Q: What does r²SCAN, of the electrons alone give for HgCN$_{2}$ in P2$_{1}$/c?
A: The optical birefringence is 0.720 and the RI is 2.109.

Task: estimate the r²SCAN, of the electrons alone, at long wavelengths result for PbY$_{2}$Br$_{4}$Cl$_{4}$ in C2/m.
Answer: optical birefringence 0.196 and RI 1.845

Task: estimate the r²SCAN, of the electrons alone, at long wavelengths result for Te$_{3}$O$_{5}$F$_{2}$ in P2$_{1}$.
Answer: optical birefringence 0.229 and RI 2.017

Task: estimate the HSE06, of the electrons alone, at long wavelengths result for NaOH in Pbcm.
Answer: optical birefringence 0.010 and RI 1.497
Experimentally, NaOH (orthorhombic, Cmcm) has a refractive index of 1.472 (at 589 nm, greatest principal value).